Computed values

FeO2 (I41/amd) by r²SCAN → net magnetic moment 0.00 μB per atom
Pb2YSbO6 (C2/m) by r²SCAN → mean Bader charge (Pb) 1.39 e, mean Bader charge (Y) 2.25 e, mean Bader charge (Sb) 3.07 e, mean Bader charge (O) -1.35 e
BeHgS2 (I-42d) by evGW0 from r2SCAN → least direct gap by evGW0 2.92 eV
CV2 (P-3m1), Bi substituting for V, 5.56% Bi by HSE → density of states within about 0.4 eV of the Fermi level 0.358 states/eV per atom
SnLa6P2Te3 (C2/m) by r2SCAN+rVV10 → absorption of a small sphere in water (400 to 700 nm) 11 μm²/μm³, absorption of a small sphere in water (700 to 1350 nm) 10 μm²/μm³
Ga2MgTe4 (I-42m) by r2SCAN+rVV10 → shear modulus 16.6 GPa, Young's modulus 42.7 GPa, Poisson ratio 0.29, density 5.05 g/cm³, hydrostatic bulk modulus 33.0 GPa, universal anisotropy index 1.5
antiperovskite AlHo3C by r²SCAN → plasma frequency 0.79 eV, rms Fermi velocity 2.38 ×10⁵ m/s, resistivity times mean free path 205 ×10⁻¹⁶ Ω m²
Ga3AlSbP3 (Pm) by r²SCAN → formation energy -0.44 eV per atom
PtIrSr6Ba2 (Fm-3m) by r²SCAN → interband ε2 (3 eV) 5.6, interband ε2 (5 eV) 1.6
nickel molybdate (Cmcm) by r2SCAN+U → energy above hull 11 meV/atom, density 4.77 g/cm³
Ac3S4 (Cmmm) by r²SCAN → density 5.86 g/cm³, energy above competing phases 127 meV/atom, cohesive energy 5.54 eV/atom, states at Fermi level 0.30 per eV per atom
alpha-Ga4GeO8 (C2/m) by r²SCAN → band edge's slope at 300 K (valence edge at a fixed lattice) 0.42 meV/K, band edge's zero point shift (valence edge at a fixed lattice) 368 meV, band edge's shift at 300 K (valence edge at a fixed lattice) 436 meV
CdSc2CSn (P4/mmm) by BLYP → bulk modulus 82 GPa
cubic indium(III) oxide by r2SCAN0 → formation energy -1.86 eV per atom [measured: formation enthalpy -221.3 kcal/mol, or -1.919 eV/atom (298 K)]
Ba6PdPtAu (P-31c) by r²SCAN → electrons per atom (filled shells, Ba 5p) 6.0, band centre from the Fermi level (filled shells, Ba 5p) -14.32 eV, electrons per atom (filled shells, Pd 4d) 9.7, band centre from the Fermi level (filled shells, Pd 4d) -2.84 eV, electrons per atom (filled shells, Pt 5d) 9.5, band centre from the Fermi level (filled shells, Pt 5d) -2.99 eV
PdLuBa2O6 (Fm-3m) by GGA-PBEsol (remark: without LO-TO splitting) → highest zone-center phonon frequency 698 cm⁻¹
λ-praseodymium borate, H in an interstitial position (H_i) by DD-RSH-CAM (remark: 4f levels left out) → transition level above valence band (+1/-1) 5.24 eV, transition level below conduction band (+1/-1) 2.78 eV
Sr4Sb2O9 (P321) by HSE → theoretical band gap 4.83 eV
Ni2Si (Pnma), (001) surface, ending in Ni over Si by r²SCAN → tensile surface stress averaged over directions 4.3 N/m
WLuF6 (Fm-3m) by SevenNet-0 (machine-learned potential) → shear modulus (Hill average) 25.38 GPa, Young's modulus (Hill average) 68.63 GPa, elastic constant C11 189.3 GPa, elastic constant C12 21.27 GPa, elastic constant C44 7.91 GPa, Poisson's ratio (Hill average) 0.352
YIn3Sb2Se6 (Cm) by revTPSS → theoretical band gap 0.99 eV
A-site-ordered perovskite Ru4Cu3LaO12 by r²SCAN → reflectance (dip in reflectance) 23 %
Ca2Rb2Si3O9 (Pc) by r²SCAN → electron density of states mass 0.50 m_e, effective density of conduction states at 300 K 8.9e+18 per cm³, distance to the next conduction band 1.23 eV, hole mass 32 m_e, hole density of states mass 22 m_e, effective density of valence states at 300 K 2.6e+21 per cm³
ScAuSb2 (Cm) by r²SCAN → elastic constant (C11) 135 GPa, elastic constant (C12) 44.2 GPa, elastic constant (C13) 65.2 GPa, elastic constant (C22) 115 GPa, elastic constant (C23) 74.3 GPa, elastic constant (C33) 128 GPa